DFT results

## (100)-oriented SnSiS<sub>3</sub> surface (space group P2<sub>1</sub>/c, #14), half a plane of S termination above Si, from the bulk band edges
r2SCAN+rVV10 results
surface ionisation energy: 5.8 eV

## willemite (zinc silicate), (21-31) slab, Zn termination above Zn and 3 O, from the bulk band edges
HSE results
surface ionisation energy: 8.5 eV

## ordered WS<sub>1.5</sub>Te<sub>0.5</sub> (space group P2/m, #10), free-standing 2D crystal, 3L
HISS results
remark: doubtful
surface ionisation energy: 4.8 eV

## (0001)-oriented BaZn<sub>3</sub>(BO<sub>3</sub>)<sub>2</sub>F<sub>2</sub> surface (space group P-3, #147), half a plane of Ba termination above F, from the bulk band edges
HSE results
surface ionisation energy: 6.0 eV

## BaMn(PO4)F2 (space group P21/c), (12-1) surface, ending in O over O, BaOF, O (out of OF) and P, from the bulk band edges
r2SCAN+U results
surface ionisation energy: 6.8 eV

## (100)-oriented ordered GaAs<sub>0.25</sub>P<sub>0.75</sub> surface (space group P-43m, #215), half a plane of AsP termination above 2 Ga, from the bulk band edges
HSE results
surface ionisation energy: 5.7 eV

## (100)-oriented normal spinel magnesium aluminate surface
r²SCAN results
surface ionisation energy: 6.5 eV

## (001)-oriented AgAl<sub>3</sub>As<sub>2</sub>Se<sub>2</sub> surface (space group P-4m2, #115), half a plane of Ag termination above Se, from the bulk band edges
r²SCAN results
surface ionisation energy: 5.0 eV

## scheelite LuNbO4 (space group I41/a), (001) surface, ending in 2 O over LuNb, from the bulk band edges
r²SCAN results
surface ionisation energy: 7.8 eV

## (101)-oriented tetragonal thallium monosulfide surface (space group I4/mcm, #140), 7.7 Å thick
LDA results
surface ionisation energy: 5.2 eV

## (100)-oriented trizinc diantimonide surface (space group P-1, #2), 12.7 Å thick
GGA-PBEsol results
surface ionisation energy: 4.4 eV

## (010)-oriented zinc tetrafluoroborate surface (space group C2/c, #15), 2 F termination above 2 B (out of B<sub>2</sub>F<sub>4</sub>), 4 F (out of B<sub>2</sub>F<sub>4</sub>), 2 F and Zn, from the bulk band edges
HSE results
surface ionisation energy: 12.2 eV